Q: What does DFT (LDA) give for Li6MnCl8 [#225]?
A: The unit cell volume is 1004 Å³, the number of atoms in the cell is 60 and the volume per atom is 16.73 Å³.

Q: What does DFT (PBEsol) give for KO3Br [#160]?
A: The volume of the unit cell (hexagonal axes, Z = 3) is 249.6 Å³.

Q: What does DFT (r2SCAN) give for Na2CuAuBr6 [#1]?
A: The unit-cell volume is 284.4 Å³ and the number of atoms in the cell is 10.

Task: estimate the PBE+D3(BJ) result for SnSSe [#10].
Answer: volume of the unit cell 144.6 Å³ and number of atoms in the cell 6

Q: What does DFT (PBEsol) give for TaSbO5 [#107]?
A: The conventional cell volume (Z = 2) is 259.9 Å³.

Q: What does DFT (PBEsol) give for Pb2HfZrO6 [#99]?
A: The unit cell volume (10 atoms) is 142.1 Å³ and the volume per atom is 14.21 Å³.

Task: estimate the DFT (r2SCAN) result for Ru3Al2Ge [#65].
Answer: unit-cell volume (Z = 2) 159.4 Å³ and volume per atom 13.28 Å³

Q: What does SevenNet-l3i5 (machine-learned potential) give for Mn2Pb3Se2Te3 [R3m] (remark: not the ground state)?
A: The conventional cell volume (hexagonal axes) is 867.5 Å³, the number of atoms in the cell is 30 and the volume per atom is 28.92 Å³.

Q: What does DFT (PBE) give for Mo2NbCN2 [P3m1]?
A: The unit-cell volume (Z = 1) is 63.93 Å³.

Task: estimate the LAK result for Zr3AlC [#221].
Answer: unit cell volume (Z = 1) 94.58 Å³

Task: estimate the DFT (r2SCAN) result for NaCaSb [#189].
Answer: cell volume V (Z = 3) 259.9 Å³

Q: What does TM give for Ta3NbW2C3 [P3m1]?
A: The volume of the unit cell (Z = 1) is 119.6 Å³ and the volume per atom is 13.29 Å³.

Q: What does DFT (PBEsol) give for SnSi6C [#111]?
A: The unit cell volume (8 atoms) is 148.1 Å³.

Q: What does r2SCAN+rVV10 give for Ti9Cd2Tl2Al2C5 [P-6m2]?
A: The volume of the conventional unit cell (Z = 2) is 592.4 Å³.

Task: estimate the r2SCAN+rVV10 result for Be3Sb2P4 [#2].
Answer: volume of the unit cell (Z = 4) 697.7 Å³

Q: What does DFT (r2SCAN) give for Mg2VTaN4 [#10]?
A: The cell volume (8 atoms) is 80.08 Å³.

Task: estimate the DFT (r2SCAN) result for RbAgZrTeS2 [#11].
Answer: volume of the conventional unit cell (12 atoms) 323.3 Å³ and volume per atom 26.94 Å³

Q: What does r2SCAN+rVV10 give for theta-CuAl2?
A: The volume of the unit cell (12 atoms) is 171.8 Å³.

Task: estimate the MACE-MPA-0 (machine-learned potential) result for monoclinic HfO2 [#14].
Answer: conventional cell volume 141.0 Å³, number of atoms in the cell 12 and volume per atom 11.75 Å³

Q: What does r2SCAN+rVV10 give for HfPd [P4/nmm]?
A: The conventional cell volume is 71.75 Å³ and the number of formula units Z is 2.

Q: What does DFT (r2SCAN) give for Sc3VO6 [#148]?
A: The unit cell volume (hexagonal axes) is 687.6 Å³, the number of atoms in the cell is 60 and the volume per atom is 11.46 Å³.

Task: estimate the RPBE result for MnNi [P4/mmm].
Answer: unit cell volume 24.36 Å³ and number of atoms in the cell 2

Q: What does PET-OMAD-S (machine-learned potential) give for In3Ga2P4Sb [R3m]?
A: The unit cell volume (hexagonal axes) is 743.7 Å³, the number of formula units Z is 3 and the volume per atom is 24.79 Å³.

Q: What does DFT (LDA) give for Mg2PCl [#187]?
A: The cell volume V is 90.18 Å³ and the number of atoms in the cell is 4.

Q: What does PET-OMAD-S (machine-learned potential) give for PbSiGe2 [Pmm2]?
A: The conventional cell volume is 104.1 Å³, the number of formula units Z is 1 and the volume per atom is 26.03 Å³.

Task: estimate the HSE06+D3 result for BN [#194].
Answer: unit cell volume (Z = 2) 38.00 Å³

Task: estimate the r2SCAN+rVV10 result for Mn3SnTe4 [#166].
Answer: volume of the conventional unit cell (hexagonal axes) 623.8 Å³ and number of atoms in the cell 24

Q: What does PET-OMAD-S (machine-learned potential) give for NbIr2Al [#123]?
A: The unit-cell volume (4 atoms) is 57.94 Å³.

Task: estimate the DFT (r2SCAN) result for Cr2B3 [#63].
Answer: conventional cell volume (20 atoms) 161.0 Å³

Q: What does DFT (PBEsol) give for LaBiAl2O6 [#121]?
A: The cell volume V is 214.2 Å³ and the number of formula units Z is 2.

Q: What does DFT (r2SCAN) give for Al3Ga3P2As4 [#156]?
A: The cell volume V is 263.8 Å³ and the number of atoms in the cell is 12.

Q: What does SCAN+rVV10 give for Zr2V2C3N [#166]?
A: The volume of the unit cell (hexagonal axes) is 258.3 Å³, the number of atoms in the cell is 24 and the volume per atom is 10.76 Å³.